Computed values

Q: What does r²SCAN+rVV10 give for Mn3RuGaSb5 (P3m1)?
A: The unit cell volume (Z = 8) is 1766 Å³.

Task: estimate the rSCAN result for MoAl₃ (#194).
Answer: unit cell volume (8 atoms) 119.2 Å³

Task: estimate the PBE result for Li3CaMnAs3 (R-3).
Answer: unit cell volume (hexagonal axes) 963.7 Å³ and number of atoms in the cell 48

Q: What does r²SCAN give for BaAg2IrF8 (P2/m)?
A: The unit cell volume is 184.4 Å³, the number of atoms in the cell is 12 and the volume per atom is 15.37 Å³.

Q: What does r²SCAN give for NaLaZr₂O₆ (#123)?
A: The unit cell volume (Z = 1) is 139.4 Å³ and the volume per atom is 13.94 Å³.

Q: What does HSE06 give for Li₃AgNb₄O₁₂ (#204)?
A: The unit cell volume (40 atoms) is 432.0 Å³.

Task: estimate the r²SCAN+rVV10 result for ZnSnSiO₅ (#2).
Answer: unit cell volume 186.7 Å³, number of formula units Z 2 and volume per atom 11.67 Å³

Q: What does HSE06 give for Mg4La4ZnCd3In4 (P-43m) (remark: doubtful: the cells may be in different spin or electronic states, so their differences needn't come from the stated change)?
A: The unit cell volume is 415.4 Å³ and the number of formula units Z is 1.

Q: What does PET-MAD-S 1.6 (machine-learned potential) give for CdSnMg₂Te₄ (#82)?
A: The unit cell volume is 591.4 Å³ and the number of formula units Z is 2.

Q: What does r²SCAN give for Ca₂Ir₃Ga₉ (#15)?
A: The unit cell volume (56 atoms) is 939.7 Å³.

Task: estimate the OFR2 result for Mo₂RhNi (#123).
Answer: unit cell volume 54.40 Å³ and number of formula units Z 1

Q: What does r²SCAN give for MgAu₄Zn₂ (#139)?
A: The unit cell volume (14 atoms) is 246.8 Å³.

Q: What does r²SCAN give for NpBi₃ (#221)?
A: The unit cell volume is 120.6 Å³ and the number of formula units Z is 1.

Task: estimate the SevenNet-0 (machine-learned potential) result for Ge2BiSbTeSe4 (Cm).
Answer: unit cell volume (Z = 2) 519.3 Å³

Task: estimate the vdW-DF2 result for WO₂ (tungsten dioxide) (#160).
Answer: unit cell volume (hexagonal axes, Z = 3) 111.4 Å³

Q: What does PBEsol give for SrCaGe₂Se₄ (#10)?
A: The unit cell volume is 198.5 Å³ and the number of formula units Z is 1.

Q: What does r²SCAN+D3(BJ) give for AlB3N4 (P-4m2)?
A: The unit cell volume is 54.86 Å³, the number of formula units Z is 1 and the volume per atom is 6.857 Å³.

Q: What does r²SCAN give for CsSr2Ni2Ir4Ge2Si2As2 (I4/mmm)?
A: The unit cell volume (Z = 2) is 600.9 Å³.

Task: estimate the PET-OMat-S (machine-learned potential) result for Si₂GeC₃ (#8).
Answer: unit cell volume 264.9 Å³ and number of atoms in the cell 24

Task: estimate the optB88-vdW result for RbNaMgCl₄ (#107).
Answer: unit cell volume 381.2 Å³ and number of formula units Z 2

Task: estimate the r²SCAN result for Sr₂CaAlO₄F (#69).
Answer: unit cell volume 964.8 Å³ and number of atoms in the cell 72

Q: What does SevenNet-l3i5 (machine-learned potential) give for ordered AgPtAl₀.₅Ga₀.₅ (#6)?
A: The unit cell volume is 193.4 Å³ and the number of atoms in the cell is 12.

Task: estimate the r²SCAN+rVV10 result for CaBr2·2H2O (C2/m).
Answer: unit cell volume 294.8 Å³ and number of formula units Z 2

Q: What does PBEsol give for In3BiTe2 (I4/mmm)?
A: The unit cell volume (12 atoms) is 350.0 Å³.